AuSb (gold antimonide) (P63/mmc) was studied in r²SCAN, where its density equals 11.17 g/cm^3, its ⟨dNN⟩ equals 2.858 Å, its cell parameter a equals 4.415 Å, its unit-cell edge length c equals 5.611 Å and its avg. NN distance at the Sb site (6 neighbors) equals 2.910 Å.
Within r²SCAN, a neutral missing Zn atom (V_Zn) in Y-Mg-Zn compound YMgZn (P-62m) (under Zn-rich growth conditions, 1a site at x = 0, y = 0, z = 0) is found to have a defect formation energy without geometry optimisation of 1.31 eV.
Within r²SCAN, the V-Mn compound V3Mn (Pm-3n) is found to have a plasma energy of 3.45 eV, a root-mean-square Fermi velocity of 2.23 ×10⁵ m/s, an interconnect figure of merit ρλ of 11.2 ×10⁻¹⁶ Ω m² and a current spin polarisation P of 30 %.
Within r²SCAN, Sc3Ni8Bi (P3m1) is found to have a calculated electronic band gap of 0.0 eV.
Within r²SCAN, C7H16N8O4S2 (C2) is found to have a r2SCAN-calculated gap in the absence of spin-orbit effects of 3.49 eV.
the Nb-Ag compound Nb3Ag4 (I4/mmm) was studied in GGA-PBEsol, where its E_f equals 0.3 eV per atom.
Ni3Bi2Se2 (C2/m) was studied in r²SCAN, where its Ni 3d projected DOS at the Fermi level (states/eV per Ni atom) equals 0.31, its Bi 6s projected DOS at the Fermi level (states/eV per Bi atom) equals 0.013, its Bi 6p projected DOS at the Fermi level (states/eV per Bi atom) equals 0.36 and its Se 4p projected DOS at the Fermi level (states/eV per Se atom) equals 0.18.
the Ta-Nb-Ru compound TaNb14Ru (P4/mmm) was studied in r²SCAN, where its ε″ (interband, 0.5 eV) equals 76, its ε″ (interband, 0.75 eV) equals 33, its ε″ (interband, 1 eV) equals 19, its ε″ (interband, 1.25 eV) equals 19, its ε″ (interband, 1.5 eV) equals 25 and its ε″ (interband, 2 eV) equals 25.
Within HSE, AgCl3 (silver chloride) (R-3m) is found to have a calculated minimum vertical gap between the valence and conduction bands of 1.70 eV and a calculated Eg^SOC of 1.69 eV.
AgPu(PO4)2 (P-1) was studied in r2SCAN+U, where its minimum P–O interatomic distance equals 1.51 Å, its minimum Ag–O interatomic distance equals 2.08 Å and its minimum Pu–O interatomic distance equals 2.20 Å.
Within optB88-vdW, Mg10Si3O14(OH)4 (Pnn2) is found to have a bulk modulus B of 143 GPa. In the lab, Mg10Si3O14(OH)4 (superhydrous phase B, Pnnm) shows a bulk modulus of 132.2 GPa (300 K, Birch-Murnaghan fit, pressure derivative fixed at 5.8, in situ X-ray diffraction).
Within GGA-PBEsol, the Co-Al-Sn compound Co2AlSn2 (P-3m1) (+1% isotropic strain within the (10-10) plane) is found to have a mean atomic volume of 16 Å³/atom.
La2Mg4NiCu (Amm2) was studied in r²SCAN, where its total e–ph coupling constant equals 0.33, its proportion of the total e-ph coupling strength λ carried by the three lowest-lying branches equals 34 %, its superconducting critical temperature Tc equals 0.00 K, its Tc (anisotropic) equals 0.00 K, its γ (with electron-phonon mass enhancement) equals 12 mJ/(K² mol of formula units) and its N(EF) for both spins equals 0.48 per eV per atom.
CrPd3Au2 (Cmmm) was studied in r²SCAN, where its E_f equals -0.1 eV per atom.
the InxAl1−xP (x = 0.4375)/Al0.25Ga0.75As0.6875P0.3125 heterojunction, (001) orientation, at the in-plane lattice constant of In0.75Ga0.25P was studied in HSE06 + SOC, where its valence band offset ΔEv (positive if lower in Al0.25Ga0.75As0.6875P0.3125) equals -0.564 eV, its calculated energy gap of In0.4375Al0.5625P equals 1.948 eV and its calculated energy gap of Al0.25Ga0.75As0.6875P0.3125 equals 1.527 eV.
Within r²SCAN, NaNpO2(OH)2 (P212121) is found to have an energy above the hull (EAH) of 0.0 meV atom⁻¹, a cohesive energy Ec of 4.94 eV per atom, a density of 6.03 g/cm^3 and a heat of formation with spin-orbit effects included of -2.267 eV per atom.